Simulation summary

SiO2 (101) (P41212) deposited on hexagonal AlN (11-20), fit 2 was studied in r2SCAN+rVV10, where its shortest film–substrate distance equals 1.69 angstrom. LaZnIn (P63mc) was studied in r2SCAN, where its first-neighbor distance r(Zn–In) equals 2.82 angstrom and its first-neighbor distance r(La–Zn) equals 3.17 angstrom. Within HSE06, cadmium hexafluorozirconate (Fm-3m) is found to have a computed band gap Eg of 8.2 eV. Measurements on unstrained ZnS (cubic, F-43m) find a band gap of 3.8 eV (single crystal). Within LDA, cubic zinc sulphide (+2% [001] uniaxial strain) is found to have a computed band gap Eg of 1.8 eV.